Calculated properties

GGA-PBE predicts that Tb2NiSi2 (C2/m, No. 12) has a volume of the unit cell (Z = 4) of 382.6 Å³ and a volume per atom of 19.13 Å³. GGA-PBE predicts that orthorhombic Ca2Sn has a cell volume (12 atoms) of 382.2 Å³.